Computed values

crystal	symmetry	system	method	remark	result	expt.
tantalum tungsten oxide (Ta$_{2}$W$_{2}$O$_{11}$)	R$\bar{3}$m, No. 166	mobile electrons	r2SCAN + spin-orbit coupling	-	maximum PF/τ at 300 K 3.8 ×10¹⁰ W/(m K² s); maximum PF/τ at 600 K 13 ×10¹⁰ W/(m K² s); maximum PF/τ at 900 K 26 ×10¹⁰ W/(m K² s)	-
MgGa$_{2}$SiN$_{4}$	I$\bar{4}$2m, No. 121	-	r2SCAN	-	square root of the c-axis mean-square displacement (MSD) of Mg at 298 K 0.074 Å; root-mean-square displacement of magnesium perpendicular to the c axis at 298 K 0.064 Å; square root of the c-axis mean-square displacement (MSD) of Ga at 298 K 0.060 Å; root-mean-square displacement of gallium perpendicular to the c axis at 298 K 0.057 Å; square root of the c-axis mean-square displacement (MSD) of Si at 298 K 0.053 Å; root-mean-square displacement of silicon perpendicular to the c axis at 298 K 0.053 Å	-
barium cadmium antimonide (BaCdSb$_{2}$)	I4/mmm, No. 139	-	r2SCAN+rVV10	-	C11 90.0 GPa; C12 22.2 GPa; C13 23.3 GPa; C33 54.6 GPa; C44 25.5 GPa; C66 30.3 GPa	-
CsCaInBr6	P312	-	r2SCAN+rVV10	-	calculated band gap 3.4 eV	-
Cr$_{2}$GeC	R$\bar{3}$m, No. 166	-	r2SCAN	-	atomic volume 12 A^3/atom	-
Sr$_{3}$Al$_{2}$O$_{5}$F$_{2}$	I4/mmm, No. 139	-	HSE06	-	ΔE$_{f}$ -3.3 eV atom⁻¹	-
intermetallic HfNi$_{12}$Zn$_{2}$Ga	P4/mmm, No. 123	-	r2SCAN	-	net spin moment 0.2 μB/atom	-
lithium nitride (LiN$_{3}$)	C2/m, No. 12	-	r2SCAN	-	E_above_hull 52 meV/atom; cohesion energy 4.15 eV atom⁻¹; theoretical density 1.90 g/cm3	density 1.83 g/cm³ (298 K)
Sc$_{2}$SbTe	P6$_{3}$/mmc, No. 194	Mössbauer hyperfine parameters of 121Sb	r2SCAN+rVV10	-	isomeric shift of Sb referred to InSb 1.57 mm/s; e²qQ for Sb -1.33 mm/s; main component V$_{zz}$ of the EFG tensor at Sb 3.04 ×10²¹ V/m²; (V$_{xx}$ − V$_{yy}$)/V$_{zz}$ at the Sb site 0.00	-
TiMn2Pt3	Cmmm	-	r2SCAN	-	g(E$_{F}$) 0.47 per eV per atom	-
HfTaV2O6	R3	-	BEEF-vdW	not the ground state	calculated band gap 0.0 eV	-
Na$_{4}$Lu(CO$_{3}$)$_{3}$F	Cc, No. 9	-	r2SCAN	-	average QTAIM atomic volume of Na 8.4 Å³; average QTAIM atomic volume of Lu 11.7 Å³; average QTAIM atomic volume of C 3.2 Å³; average QTAIM atomic volume of O 15.7 Å³; average QTAIM atomic volume of F 16.9 Å³	-